First-principles data

Formula, Space group, System, Theory, Remark, Result
Tl2AgI3, R-3, -, r2SCAN+rVV10, -, rms displacement along one axis at 298 K (Tl) 0.192 Å; rms displacement along one axis at 298 K (Ag) 0.208 Å; rms displacement along one axis at 298 K (I) 0.159 Å
YSc2Te4, C2/m, -, r2SCAN+rVV10, -, mean interband ε2 from 800 to 2500 nm 6.1
ScNbV4In2, P4/mmm, "double counting: fixed, bands: r2scan, kelvin: 600", "r2SCAN+DMFT at 600 K with a fixed double counting, paramagnetic", -, paramagnet's gap by DMFT 0.0 eV
ZrTi2H4, I41/a, -, the RPA on formation and cohesion (on r2SCAN's orbitals), -, cohesive energy by the RPA 3.91 eV per atom
Na3CrO4, -, "(100)-oriented film, ~10 Å thick, indexed on the ordered crystal's axes, outermost O replaced by Se", r2SCAN, doubtful: so small a gap may close between the k-points, calculated band gap 0.03 eV
Sr3Au8Ga3, C2/m, -, r2SCAN, -, volume 21.6 Å³ per atom
marcasite-type CrSb2 (010) surface, -, "outermost layer a half layer of Cr, subsurface Sb", r2SCAN, -, surface energy 1.17 J/m²
FeCo14Zn, Amm2, -, r2SCAN + spin-orbit coupling, -, magnetic hardness parameter 0.19; spin magnetisation 1.84 T
PdNi2Ga, P4/mmm, under biaxial strain of +1.6% in the (110) plane, revTPSS, -, net magnetic moment 0.21 μB per atom
MgCd3Te4, I-42m, native Cd interstitial, r2SCAN+rVV10 with HSE06 band edges, further charges may be stable, unpaired electrons (charge +2) 0.00; unpaired electrons (charge +1) 1; unpaired electrons (charge 0) 0.00
V3MoCr2, P4/mmm, -, r2SCAN, -, bulk modulus 153 GPa
La2Mg3Ga2, C2/m, -, r2SCAN, -, colour CIELAB (L*) 83; colour CIELAB (a*) -3; colour CIELAB (b*) 2; colour CIELAB (C*) 4
BaSr2O3, P-3m1, "O vacancy, Wyckoff position 2d (1/3, 2/3, 0.82)", r2SCAN with HSE06 band edges, further charges may be stable, transition level above valence band (+2/+1) 2.48 eV; transition level below conduction band (+2/+1) 1.68 eV
(NH4)3(HSO4)(SO4), C2, -, r2SCAN+rVV10, -, "electrons per atom (filled shells, O 2p) 4.9; band centre from the valence band top (filled shells, O 2p) -2.78 eV"
Rh3AuGe4, Pm, -, r2SCAN, -, interband ε2 (0.5 eV) 12; interband ε2 (0.75 eV) 15; interband ε2 (1 eV) 23; interband ε2 (1.25 eV) 23; interband ε2 (1.5 eV) 24; interband ε2 (2 eV) 23
LaScIn6, P4/mmm, -, r2SCAN, -, absorption of a small sphere in water (400 to 700 nm) 16 μm²/μm³; absorption of a small sphere in water (700 to 1350 nm) 3.4 μm²/μm³
Tl2(IO3)3, P-1, -, r2SCAN, -, elastic constant (C11) 52.5 GPa; elastic constant (C12) 18.4 GPa; elastic constant (C13) 22.8 GPa; elastic constant (C22) 53.7 GPa; elastic constant (C23) 16.4 GPa; elastic constant (C33) 52.8 GPa
P-421m BaTe3(100) on I4/mmm Th2N2Te(103), -, -, r2SCAN+rVV10, -, work of separation 0.56 J/m²; shortest distance across 2.09 Å; interface dipole 0.79 eV
defect chalcopyrite HgGa2S4, I-4, -, r2SCAN, -, mean Bader charge (Hg) 0.61 e; mean Bader charge (Ga) 1.32 e; mean Bader charge (S) -0.81 e
La8Mg2Zn, C2/m, -, r2SCAN, -, mean Bader basin volume (La) 34.1 Å³; mean Bader basin volume (Mg) 30.2 Å³; mean Bader basin volume (Zn) 34.7 Å³
NiPt2Zn4, R-3m, -, r2SCAN, -, states at the Fermi level 0.36 per eV per atom
Ag2HgSiSe2Te2, Pm, -3.6% uniaxial strain along [001], PBEsol, doubtful: the gap is so narrow that the bands may be crossed or inverted, calculated smallest direct gap 0.148 eV
Pt6SiGe3, C2/m, -, HISS, -, volume 15.5 Å³ per atom
PtAu (100) surface, Cmmm, slab thickness = 5.6 Å, HSE06, -, work function 5.10 eV
CrPt6Sb, P4/mmm, -, r2SCAN, "metallic, and in good metals electrons carry most of the heat", bulk over shear modulus 4.10; longitudinal sound speed 4.05 km/s; transverse sound speed 1.74 km/s; mean sound speed 1.96 km/s; Debye temperature 233 K; minimum lattice thermal conductivity 0.67 W/(m K)
Ag2HgSiTe4, I-42m, p-type conduction, HSE06 + spin-orbit coupling, -, Seebeck coefficient at 600 K (doping 1e+18 per cm³) 504 μV/K; Seebeck coefficient at 600 K (doping 1e+19 per cm³) 344 μV/K; Seebeck coefficient at 600 K (doping 1e+20 per cm³) 174 μV/K; Seebeck coefficient at 600 K (doping 1e+21 per cm³) 79 μV/K
Ba2AuAt, R-3m, -, r2SCAN+rVV10, -, interband ε2 (3 eV) 1.6; interband ε2 (5 eV) 6.2
CoSn, P213, -, r2SCAN, -, net magnetic moment 0.50 μB per atom
Ti2SiN, P6_3/mmc, "Bi incorporated on the Si sublattice, substitution level 1/8", PBEsol+DMFT, -, largest lasting moment of a d shell in the paramagnet 0.108 μB; largest instantaneous moment of a d shell 1.568 μB
Co2NiInC, P4/mmm, -, r2SCAN, -, plasma frequency 2.79 eV; rms Fermi velocity 2.44 ×10⁵ m/s; resistivity times mean free path 16.9 ×10⁻¹⁶ Ω m²; lowest plasma frequency 2.34 eV; highest plasma frequency 2.99 eV; resistivity times mean free path along best axis 14.2 ×10⁻¹⁶ Ω m²
VS, P63/mmc, -, r2SCAN, -, strongest Raman line 289 cm-1
YMnNi4, F-43m, -, optB88-vdW, -, density of states within about 0.4 eV of the Fermi level 0.858 states/eV per atom; spin polarisation near the Fermi level -34.09 %; largest spin moment on one atom 3.987 μB